Calculated properties

| crystal | space group | theory | heat of formation [eV/atom] |
|---|---|---|---|
| erbium disilicide (ErSi2) | P6/mmm, #191 | BEEF-vdW | -0.45 |